[DFT-LDA] MoSSe (P6̄m2), -1.6% axial strain in the [11̄00] direction: frequency of the lowest Γ-point optical mode (negative values denote imaginary frequencies) = 32.22 cm-1
[DFT (PBE)] LuF₃ (P3̄m1): frequency of the lowest Γ-point optical mode (negative values denote imaginary frequencies) = 136.7 cm-1
[DFT (PBEsol)] ordered Mg₀.₅Zn₀.₅O (R3̄m), under biaxial strain of -0.75% in the (112̄0) plane: frequency of the lowest Γ-point optical mode (negative values denote imaginary frequencies) = 167.1 cm-1, phonon thermal conductivity perpendicular to the c-axis at 300 K = 12.48 W/mK
[r2SCAN meta-GGA] Ru₂RhPt (P4mm): frequency of the lowest Γ-point optical mode (negative values denote imaginary frequencies) = 111.3 cm-1
[DFT (PBE)] hcp Mg, under biaxial strain of -3.6% in the (112̄0) plane: frequency of the lowest Γ-point optical mode (negative values denote imaginary frequencies) = 117.2 cm-1
[WC] RbO3F (R3m): frequency of the lowest Γ-point optical mode (negative values denote imaginary frequencies) = -169.5 cm-1
[DFT (PBEsol)] Zr₂Ag (I4/mmm), under biaxial strain of +0.75% in the (001) plane: frequency of the lowest Γ-point optical mode (negative values denote imaginary frequencies) = 119.9 cm-1, e-ph resistivity at 300 K (I ∥ ab) = 29.04 μΩ-cm, c-axis electron-phonon resistivity at 300 K = 22.11 μΩ-cm, electron-phonon coupling parameter = 0.380, electron mean free path λ (300 K) = 6.564 nm
[DFT (PBEsol)] Nb₄Si₂CN (P3̄m1): frequency of the lowest Γ-point optical mode (negative values denote imaginary frequencies) = 110.3 cm-1, e-ph resistivity at 300 K (I ∥ ab) = 25.60 μΩ-cm, c-axis electron-phonon resistivity at 300 K = 28.46 μΩ-cm, electron-phonon coupling parameter = 0.571, electron mean free path λ (300 K) = 5.393 nm
[DFT (PBEsol)] PdAgSnSb (P3m1): frequency of the lowest Γ-point optical mode (negative values denote imaginary frequencies) = 80.69 cm-1, e-ph resistivity at 300 K (I ∥ ab) = 12.17 μΩ-cm, c-axis electron-phonon resistivity at 300 K = 21.41 μΩ-cm, electron-phonon coupling parameter = 0.483, electron mean free path λ (300 K) = 8.853 nm
[DFT (PBEsol)] TiRuAgAl (I-4m2): frequency of the lowest Γ-point optical mode (negative values denote imaginary frequencies) = 117.7 cm-1
[r2SCAN meta-GGA] Ti3CN2 (P-3m1): frequency of the lowest Γ-point optical mode (negative values denote imaginary frequencies) = 172.3 cm-1
[PET-OMAD-S (machine-learned potential)] In₂AlNAs₂ (Cm): frequency of the lowest Γ-point optical mode (negative values denote imaginary frequencies) = 66.54 cm-1
[DFT (PBEsol)] NbTiMo₂ (Cmmm): frequency of the lowest Γ-point optical mode (negative values denote imaginary frequencies) = 93.86 cm-1, electron-phonon coupling parameter = 0.649, electron mean free path λ (300 K) = 4.948 nm
[r2SCAN meta-GGA] L12 Ni₃Ge, P = 8 GPa: frequency of the lowest Γ-point optical mode (negative values denote imaginary frequencies) = 184.8 cm-1
[vdW-DF-cx] NiAs-type SnCu: frequency of the lowest Γ-point optical mode (negative values denote imaginary frequencies) = 112.8 cm-1
[DFT (PBEsol)] Ti₃MoSi₄ (Pmmm), under biaxial strain of -1.5% in the (010) plane: frequency of the lowest Γ-point optical mode (negative values denote imaginary frequencies) = 33.25 cm-1
[DFT (PBEsol)] PbBr₂ (Fm3̄m): frequency of the lowest Γ-point optical mode (negative values denote imaginary frequencies) = 56.62 cm-1
[DFT (PBEsol)] Ca₂PI (R3̄m), P = 8 GPa: frequency of the lowest Γ-point optical mode (negative values denote imaginary frequencies) = 114.5 cm-1, direction-averaged lattice contribution to the thermal conductivity at 300 K = 6.998 W/mK, phonon thermal conductivity perpendicular to the c-axis at 300 K = 7.216 W/mK, phonon thermal conductivity along the c-axis at 300 K = 6.563 W/mK, mean κ_lat of the monoisotopic crystal at T = 300 K = 7.022 W/mK
[DFT-LDA] wurtzite GaAs (P63mc), -2.25% uniaxial strain along [11-20], other dimensions held: frequency of the lowest Γ-point optical mode (negative values denote imaginary frequencies) = 51.85 cm-1
[DFT (PBEsol)] wurtzite AlN (P6₃mc): frequency of the lowest Γ-point optical mode (negative values denote imaginary frequencies) = 235.5 cm-1, direction-averaged lattice contribution to the thermal conductivity at 300 K = 310.4 W/mK, phonon thermal conductivity perpendicular to the c-axis at 300 K = 323.7 W/mK, phonon thermal conductivity along the c-axis at 300 K = 283.9 W/mK, mean κ_lat of the monoisotopic crystal at T = 300 K = 310.8 W/mK [experiment: thermal conductivity 2.85 W/(cm K) (wurtzite, 300 K, highest measured value), thermal conductivity 180 W/(m K) (substrate ceramic), thermal conductivity 180 W/(m K) (ceramic, sintered)]
[SevenNet-l3i5 (machine-learned potential)] P, 2D sheet, biaxial strain ε_∥ = -0.8%: frequency of the lowest Γ-point optical mode (negative values denote imaginary frequencies) = 139.4 cm-1
[DFT (PBEsol)] ordered Mg₀.₅Cd₀.₅Se (P3m1): frequency of the lowest Γ-point optical mode (negative values denote imaginary frequencies) = 40.50 cm-1, direction-averaged lattice contribution to the thermal conductivity at 300 K = 6.607 W/mK, phonon thermal conductivity perpendicular to the c-axis at 300 K = 6.921 W/mK, phonon thermal conductivity along the c-axis at 300 K = 5.978 W/mK, mean κ_lat of the monoisotopic crystal at T = 300 K = 6.793 W/mK
[PET-OMAD-S (machine-learned potential)] rutile-type OsO₂, under biaxial strain of +3% in the (001) plane: frequency of the lowest Γ-point optical mode (negative values denote imaginary frequencies) = 152.5 cm-1
[DFT (PBEsol)] HfTa₂C₃ (I4/mmm): frequency of the lowest Γ-point optical mode (negative values denote imaginary frequencies) = 139.4 cm-1, e-ph resistivity at 300 K (I ∥ ab) = 20.00 μΩ-cm, c-axis electron-phonon resistivity at 300 K = 14.78 μΩ-cm, electron-phonon coupling parameter = 0.663, electron mean free path λ (300 K) = 5.351 nm